DFT results

* Nb$_{3}$CoMo$_{4}$ (space group P4/mmm, #123): GGA-PBEsol bulk modulus B$_{0}$ 231 GPa
* Sr$_{2}$Ag$_{3}$ (space group Cmcm, #63): r²SCAN imaginary part of the interband dielectric function at 3 eV 3.7, imaginary part of the interband dielectric function at 5 eV 3.2
* Pd2B (space group Pnnm), Mo substituting for Pd, 1 in 16: PET-MAD-S 1.6 (machine-learned potential) substitution energy E$_{sub}$ 1.53 eV
* R-niobium pentoxide (space group C2/m, #12), ε_[010] = +1%, uniaxial: r²SCAN lowest zone-centre optic mode frequency (negative when imaginary) 126.7 cm^-1, one-third of the trace of the high-frequency dielectric tensor 4.725, static refractive index n(0) averaged over directions 2.174; vs observed: unstrained Nb2O5 (B, C2/c): refractive index 2.64 (at 632.8 nm)
* Sr$_{2}$Cu(AsO$_{4}$)$_{2}$ (space group C2/m, #12): r2SCAN shifted to the HSE06 gap zero-frequency electronic refractive index 1.68, ε$_{inf}$ 2.82, optical constant n at 589 nm 1.70, long-wavelength refractive-index anisotropy 0.054, optical birefringence at 589 nm 0.069, Abbe number 43
* Ti$_{2}$AlC(0001) grown on Bi$_{2}$O$_{2}$Te(103): r2SCAN+rVV10 (remark: this method failed a lab check: work of separation) ideal work of separation 3.92 J/m^2
* Ba$_{2}$Pd$_{2}$Al (space group R$\bar{3}$m, #166): r2SCAN+rVV10 resistivity × MFP, worst axis 61.0 ×10⁻¹⁶ Ω m², current spin polarization 10 %
* BaY$_{6}$Si$_{3}$B$_{6}$O$_{24}$F$_{2}$ (space group P3m1, #156), temperature: 600 K: r²SCAN median heat-carrier MFP 27 nm, median speed of heat-carrying phonons 3.6 km s⁻¹, κ-weighted median phonon relaxation time 7.1 ps
* SrAlSiN$_{3}$ (space group P2$_{1}$, #4), electron transport: r2SCAN+SOC absolute Seebeck coefficient S(T = 600 K) at doping level N = 1e+18 cm⁻³ -709 μV K⁻¹, absolute Seebeck coefficient S(T = 600 K) at doping level N = 1e+19 cm⁻³ -511 μV K⁻¹, absolute Seebeck coefficient S(T = 600 K) at doping level N = 1e+20 cm⁻³ -318 μV K⁻¹, absolute Seebeck coefficient S(T = 600 K) at doping level N = 1e+21 cm⁻³ -146 μV K⁻¹
* BaBiRuO$_{6}$ (space group P312, #149), temperature: 300 K: r²SCAN phonon thermal conductivity (κ$_{ph}$) 3.7 W/m·K, phonon thermal conductivity of the isotopically pure crystal 3.7 W/m·K, lattice thermal conductivity κ$_{L}$ for 100 nm grains 2.8 W/m·K, lattice thermal diffusivity 1.8 mm²/s, volumetric specific heat at constant volume 2.02 MJ/(m³ K), heat-capacity-weighted anharmonic linewidth (% of frequency) 1.4
* InTiI$_{4}$ (space group C2/m, #12): r2SCAN+SOC Ti orbital moment for magnetization along [0.47 0 1] 0.032 μ_B, m$_{orb}$(Ti) for M ∥ b -0.053 μ_B
* HfZrSe$_{2}$Te$_{2}$ (space group Pm, #6): r2SCAN+D3(BJ) a 6.497 Å, lattice constant b 3.875 Å, lattice constant c 6.708 Å, mass density 6.715 g/cm^3, mean nearest-neighbour (NN) spacing 2.740 Å, conventional unit-cell parameter β 90.00 deg
* NpSO$_{5}$, ultrathin sheet, +1.2% equibiaxial in-plane strain: HISS magnetic moment 0.14 μ_B/atom
* VClF (space group C2/m, #12): r2SCAN+U+rVV10 volume 16.9 Å³/atom
* MnNi$_{2}$Pd$_{9}$ (space group P4/mmm, #123): r²SCAN average net Bader charge per Mn atom 0.97 e, average net Bader charge per Ni atom 0.36 e, average net Bader charge per Pd atom -0.19 e
* RbPb$_{2}$LaBr$_{8}$ (space group P2/m, #10): r2SCAN+rVV10 average net Bader charge per Rb atom 0.84 e, average net Bader charge per Pb atom 1.24 e, average net Bader charge per La atom 2.03 e, average net Bader charge per Br atom -0.67 e